Simulation summary

According to DFT-r2SCAN, half-Heusler CoNbSb (F-43m, No. 216) has a total magnetic moment per formula unit of 1.0 μB.
At the DFT-HSE06 level, Co5SbO12 (C2/m, No. 12) (remark: another spin order may be lower) shows a total magnetic moment per formula unit of 4.00 μB.
According to LDA+U, ErSeBr (Pmmn, No. 59) (remark: not the ground state) has a total magnetic moment per formula unit of 3.0 μB.
At the r2SCAN+rVV10 level, TlInSe2 (thallium indium diselenide) (R-3m, No. 166) shows a total magnetic moment per formula unit of 0.00 μB.
According to r2SCAN+rVV10, K3NaPa2Te6 (C2/m) has a total magnetic moment per formula unit of 0.00 μB.
According to DFT-r2SCAN, SbP (antimony phosphide) (Fm-3m, No. 225) has a total magnetic moment per formula unit of 0.00 μB.
According to DFT-r2SCAN, Ni3Co4Ru (Pmm2, No. 25) (remark: another spin order may be lower) has a total magnetic moment per formula unit of 10.49 μB.
According to r2SCAN+rVV10, Se16O31 (P1, No. 1) has a total magnetic moment per formula unit of 0.00 μB.
According to DFT-r2SCAN, Mn3Ti3C (Fd-3m, No. 227) has a total magnetic moment per formula unit of 1.95 μB.
At the r2SCANh level, PbHg7Mg8Si16As32 (I-4, No. 82) shows a total magnetic moment per formula unit of 0.00 μB.
According to DFT-PBEsol, Na4Cu6ZnP16 (I-43m) has a total magnetic moment per formula unit of 0.00 μB.
According to r2SCAN+rVV10, half-Heusler SnIrTa has a total magnetic moment per formula unit of 0.00 μB.
At the r2SCAN+rVV10 level, PbO (lead(II) oxide) (Cmce, No. 64) shows a total magnetic moment per formula unit of 0.00 μB.
According to PBEsol+SOC, H4FeO2Br2 (C2/m, No. 12) (remark: other calculations of this phase find no net moment) has a total magnetic moment per formula unit of 4.00 μB.
At the vdW-DF-cx level, MoRhCo2 (P3m1) (remark: another spin order may be lower) shows a total magnetic moment per formula unit of 2.44 μB.
At the DFT-r2SCAN level, Ti3ZrH4 (Fm-3m, No. 225) shows a total magnetic moment per formula unit of 0.38 μB.
According to r2SCAN+U, double perovskite MnCoNd2O6 (remark: 4f moments left out) has a total magnetic moment per formula unit of 6.0 μB.
At the DFT-r2SCAN level, Cr2GaC (chromium gallium carbide) (P63/mmc, No. 194) shows a total magnetic moment per formula unit of 0.00 μB.
According to DFT-r2SCAN, TcLi3O4 (I-42m, No. 121) has a total magnetic moment per formula unit of 2.0 μB.
At the DFT-PBE level, Sc2NiGe (Pmn21) shows a total magnetic moment per formula unit of 0.00 μB.
At the DFT-PBE level, Ir2Lu7Te2 (Imm2, No. 44) shows a total magnetic moment per formula unit of 0.00 μB.
At the DFT-r2SCAN level, Zn2Cu3Sr (P6/mmm, No. 191) shows a total magnetic moment per formula unit of 0.00 μB.
At the optB86b-vdW level, Au2PbS2 (I41/amd, No. 141) shows a total magnetic moment per formula unit of 0.00 μB.
At the DFT-r2SCAN level, NiPrTeO6 (P21/c, No. 14) (remark: 4f moments left out; the magnetic order is undecided) shows a total magnetic moment per formula unit of 0.00 μB.
At the DFT-HSE06 level, Hf2GeO5 (P21/c, No. 14) shows a total magnetic moment per formula unit of 0.00 μB.
At the DFT-PBEsol level, FeKO3 (R-3, No. 148) shows a total magnetic moment per formula unit of 0.00 μB.
According to DFT-r2SCAN, Fe4As2O9 (P21/c, No. 14) has a total magnetic moment per formula unit of 0.00 μB.
According to DFT-r2SCAN, Sc5N4 (C2/m, No. 12) has a total magnetic moment per formula unit of 0.00 μB.
According to DFT-r2SCAN, aragonite (calcium carbonate) has a total magnetic moment per formula unit of 0.00 μB.
At the DFT-PBE level, Ga2RuLi (Fm-3m, No. 225) shows a total magnetic moment per formula unit of 0.00 μB.
According to DFT-HSE06, Mg3Al2N4 (C2/c) has a total magnetic moment per formula unit of 0.00 μB.
At the DFT-r2SCAN level, MoIr2CrO10 (P1, No. 1) shows a total magnetic moment per formula unit of 1.77 μB.